| Crystal | Space group | System | Method | Result | experimental value |
|---|---|---|---|---|---|
| MoNbPt6Zn4 | I4/mmm | - | r²SCAN-L | mean atomic volume 15.0 Å³/atom | - |
| Bi2Ni4Sb2Ti3 | I-42m | - | r²SCAN shifted to the HSE06 gap | calculated absorption onset energy minus bandgap 0.62 eV; optical absorption edge at 10 μm⁻¹ (direct transitions only) 1.47 eV; direct absorption coefficient at 589 nm 72 per μm; η_max of an ideal 0.5 μm thick solar cell (direct transitions only) 13.5 % | - |
| HfSnS4 | P2/m | - | r²SCAN+rVV10 shifted to the HSE06 gap | calculated absorption onset energy minus bandgap 1.03 eV; optical absorption edge at 10 μm⁻¹ (direct transitions only) 2.59 eV; direct absorption coefficient at 589 nm 5.1 per μm; η_max of an ideal 0.5 μm thick solar cell (direct transitions only) 9.6 % | - |
| strontium hexafluorotitanate (SrTiF6) | R-3m | - | DFT (r2SCAN) | mean atomic volume 12.9 Å³/atom | - |
| Ag2AlMg6 | Immm | - | DFT (r2SCAN) | absorption cross section per particle volume (C_abs/V) for a small sphere immersed in water, 400 to 700 nm 8.0 μm²/μm³; absorption cross section per particle volume (C_abs/V) for a small sphere immersed in water, 700 to 1350 nm 1.9 μm²/μm³ | - |
| EuHfRh2 | P4/mmm | - | DFT (r2SCAN) | real part of the relative permittivity at 633 nm -3.1; ε″(633 nm) 13 | - |
| Ti5Co | P4/mmm | - | HSEsol | calculated band gap Eg 0.00 eV | - |
| Ca2Ge3Pt | P6/mmm | - | PBEsol with spin–orbit coupling | phonon energy ħω below which 50% of the resistivity ρ(77 K) arises 9.0 meV | - |
| BaPdSe4Y2 | Cmcm | - | r²SCAN+rVV10 | crystallographic density Dx 5.96 g/cm³ | - |
| chalcopyrite As2BeSi | I-42d | - | DFT (r2SCAN) | position of the strongest Raman peak 518 cm^-1; area fraction of the most intense Raman line in per cent 28; scattering efficiency of the strongest Raman line 2200 ×10⁻⁹ per cm per sr; Raman scattering efficiency dS/dΩ summed over all modes 7800 ×10⁻⁹ per cm per sr; mean ε∞ 9.64 | - |
| Pd3Sb2Sr2 | P21/c | - | r²SCAN+rVV10 | mean atomic volume 25.1 Å³/atom | - |
| FeNi2Y | R-3m | - | DFT (r2SCAN) | E_form -0.26 eV/atom | - |
| Ba2La2O12W2Zn | R-3 | - | DFT (r2SCAN) | C15 0.4 GPa | - |
| body-centered cubic tantalum | - | (110) surface | DFT (r2SCAN) | surface energy σ 2.57 J m-2 | Ta (Im-3m): mean surface energy = 2.5 J/m² (at the melting point) |
| InIrO4 | P21/c | - | DFT (r2SCAN) | In 5s PDOS at EF (states/eV/In atom) 0.011; In 5p PDOS at EF (states/eV/In atom) 0.014; Ir 5d PDOS at EF (states/eV/Ir atom) 0.46; O 2p PDOS at EF (states/eV/O atom) 0.11 | - |
| CaLaPt | F-43m | neutral Pt vacancy, Pt-rich | DFT (r2SCAN) | unrelaxed defect formation energy 3.51 eV; Δμ_tot 0.0 μB | - |